First-principles data

Within PBEsol on HSE06 bands + SOC, mobile electrons in stibnite diantimony trisulfide (Pnma, no. 62) is found to have a conductivity mass at 300 K (a) of 2.9 m_e, a conductivity mass at 300 K (b) of 0.19 m_e and a conductivity mass at 300 K (c) of 1.5 m_e.